Computed values

We ran r2SCAN on Ga₁₂Hf₃Sc in P4mm, No. 99 and found that its Fermi-level DOS projected onto Sc 3d orbitals (per eV per Sc atom) is 0.38, its Fermi-level DOS projected onto Hf 5d orbitals (per eV per Hf atom) is 0.38, its Fermi-level DOS projected onto Ga 4s orbitals (per eV per Ga atom) is 0.036 and its Fermi-level DOS projected onto Ga 4p orbitals (per eV per Ga atom) is 0.11.
We ran r2SCAN on WTa₄Hf in C2/m, No. 12 and found that its worst-axis resistivity scaling figure of merit ρ_0 × λ is 9.03 ×10⁻¹⁶ Ω m².